Q: What does r²SCAN+rVV10 give for TiN(001) on B-ended HfB2(0001) (aluminium diboride structure)?
A: The work of separation is 2.82 J/m², the work of adhesion (at most twice the metal's surface energy) is 2.82 J/m², the contact angle is 54 degrees and the spacing is 2.33 Å.

Q: What does r²SCAN+rVV10 give for Ti₂GaN (0001) [P6₃/mmc] deposited on Mg (0001) [P6₃/mmc]?
A: The work of separation is 2.64 J/m², the shortest distance across is 2.78 Å and the contact potential is 1.01 eV.

Task: estimate the r²SCAN+rVV10 result for NbP (001) [I4₁md] deposited on Fe (110) [Im3̄m].
Answer: work of separation 4.38 J/m²

Task: estimate the r²SCAN+rVV10 result for Pm-3m LaAlO3(110) on P21/m Bi2In4S9(100).
Answer: work of separation 0.645 J/m², shortest distance across 2.07 Å and interface dipole -0.348 eV